Computed values

Ga5RuY in P4/mmm was studied in r2SCAN (remark: metallic, and in good metals electrons carry most of the heat), where its κe (Wiedemann–Franz, 300 K) equals 35 W/m·K, its ratio of bulk modulus to shear modulus equals 1.74, its speed of longitudinal sound waves equals 4.92 km/s, its transverse acoustic velocity equals 2.81 km/s, its vm equals 3.12 km/s, its Debye temperature (ΘD) equals 354 K and its κL,min equals 0.85 W/m·K. Within rVV10, the (1 0 0) face of Ir2SrGe2 in I4/mmm (t_film = 6.3 Å) (remark: doubtful) is found to have a D(E) averaged from about 0.2 eV below to about 0.2 eV above EF of 0.510 states/eV per atom.